Crystal & Symmetry & Theory & Remark & Result \\
\hline
RbNp(SO$_{4}$)$_{2}$ & No. 14 & r2SCAN+U & - & net moment 4.00 μB/formula unit \\
Fe(OH)$_{2}$F & No. 5 & BEEF-vdW & - & net moment 0.00 μB/formula unit \\
La$_{2}$AgSn & No. 123 & DFT (r2SCAN) & - & net moment per formula unit 0.46 μB \\
MnBi2Te4 & R-3m & DFT-PBEsol & other calculations of this phase find no net moment & net magnetic moment 5.00 μB/formula unit \\